NbW2CN2 (#38) was studied in PET-OMAD-S (machine-learned potential) (remark: without LO-TO splitting), where its highest Γ-point phonon frequency equals 657 cm-1.
Within PET-OMAD-S (machine-learned potential), CuGa2Te4 (#121) (starting space group Fmm2) (remark: without LO-TO splitting) is found to have a highest Γ-point phonon frequency of 224 cm-1.
Within PET-MAD-S 1.6 (machine-learned potential), MoGaO2 (#166) (remark: without LO-TO splitting) is found to have a highest Γ-point phonon frequency of 649 cm-1.
C2H6Zn (#14) was studied in rVV10 (remark: without LO-TO splitting), where its highest Γ-point phonon frequency equals 3026 cm-1.